Simulation summary

Crystal	Space group	System	Functional	Electronic heat capacity coefficient γ [mJ/(mol K²)]
Ga2Co2Sr	P4/nmm	(100) surface, 6.2-Å-thick slab	PBEsol+DMFT	18.330